UPbAgS4 (Imma); r2SCAN+rVV10; energy above hull: 60 meV/atom; cohesive energy: 4.46 eV/atom; density: 6.71 g/cm³; formation energy with spin-orbit coupling: -0.922 eV/atom
Li3SbS3 (lithium thioantimonite) (Pna21); r2SCAN meta-GGA; energy above hull: 0.0 meV/atom; cohesive energy: 3.41 eV/atom; density: 2.88 g/cm³; formation energy with spin-orbit coupling: -1.100 eV/atom
Zn5Se4S (P3m1); r2SCAN meta-GGA; energy above hull: 12 meV/atom; cohesive energy: 2.91 eV/atom; density: 5.07 g/cm³
(NH4)2Cu2P6O18·8H2O (P-1); r2SCAN+rVV10; energy above hull: 20 meV/atom; cohesive energy: 4.26 eV/atom; density: 2.39 g/cm³
Ca2PtTe4O10Cl2 (P-1); r2SCAN meta-GGA; energy above hull: 15 meV/atom; cohesive energy: 4.19 eV/atom; density: 5.16 g/cm³; formation energy with spin-orbit coupling: -1.549 eV/atom
K2Sc2TiS6 (C2/m); r2SCAN meta-GGA; energy above hull: 0.0 meV/atom; cohesive energy: 4.82 eV/atom; density: 2.58 g/cm³
TiVO4 (P21/c); r2SCAN+U; energy above hull: 20 meV/atom; density: 4.45 g/cm³
BeFeSi (Fdd2); r2SCAN meta-GGA; energy above hull: 0.0 meV/atom; cohesive energy: 4.65 eV/atom; density: 5.38 g/cm³ [experiment: BeFeSi (Γ): density = 5.13 g/cm³]
Li6PuO6 (R-3m); r2SCAN meta-GGA; energy above hull: 1 meV/atom; cohesive energy: 4.63 eV/atom; density: 4.33 g/cm³; formation energy with spin-orbit coupling: -2.381 eV/atom
ZrCu2TeSe2 (C2/m); r2SCAN meta-GGA; energy above hull: 54 meV/atom; cohesive energy: 4.24 eV/atom; density: 6.20 g/cm³; formation energy with spin-orbit coupling: -0.768 eV/atom
MgAgNa2F6 (P21/c); r2SCAN meta-GGA; energy above hull: 30 meV/atom; cohesive energy: 3.92 eV/atom; density: 3.89 g/cm³
SnAs2O4 (P21/c); r2SCAN meta-GGA; energy above hull: 93 meV/atom; cohesive energy: 4.22 eV/atom; density: 4.66 g/cm³; formation energy with spin-orbit coupling: -1.305 eV/atom
C15H20O3 (P-1); r2SCAN+rVV10; energy above hull: 124 meV/atom; cohesive energy: 4.74 eV/atom; density: 1.37 g/cm³
V2BaNa2O7 (R32); r2SCAN meta-GGA; energy above hull: 80 meV/atom; cohesive energy: 5.41 eV/atom; density: 2.82 g/cm³
Ca2MgGe2O7 (P-421m); r2SCAN meta-GGA; energy above hull: 54 meV/atom; cohesive energy: 5.37 eV/atom; density: 3.67 g/cm³
Mg7SCl12 (R-3); r2SCAN meta-GGA; energy above hull: 30 meV/atom; cohesive energy: 3.61 eV/atom; density: 2.37 g/cm³